First-principles data

[DFT (r2SCAN)] As1 Cu2 La1 N1 (space group Cmcm, no. 63): occupation n_5d per La atom = 1.7, occupied La 5d band centre relative to EF = -2.77 eV, occupation n_4f per La atom = 0.2, occupied La 4f band centre relative to EF = -1.58 eV, occupation n_3d per Cu atom = 9.6, occupied Cu 3d band centre relative to EF = -3.10 eV
[DFT (r2SCAN)] Ba2InSi (space group Amm2): occupation n_3p per Si atom = 3.6, occupied Si 3p band centre relative to EF = -1.69 eV
[r²SCAN+rVV10] CaAgScTe3 (space group C2/m): occupation n_4d per Ag atom = 9.9, silver 4d band centre (filled states only, valence band top at zero) = -4.59 eV, occupation n_3d per Sc atom = 1.7, scandium 3d band centre (filled states only, valence band top at zero) = -2.67 eV, occupation n_5s per Te atom = 1.8, tellurium 5s band centre (filled states only, valence band top at zero) = -11.30 eV
[DFT (r2SCAN)] Cs2 F6 Tl1 Yb1 (space group Fm-3m, no. 225): occupation n_5d per Yb atom = 1.1, ytterbium 5d band centre (filled states only, valence band top at zero) = -3.88 eV, occupation n_4f per Yb atom = 13, ytterbium 4f band centre (filled states only, valence band top at zero) = -1.28 eV, occupation n_2p per F atom = 5.7, fluorine 2p band centre (filled states only, valence band top at zero) = -3.26 eV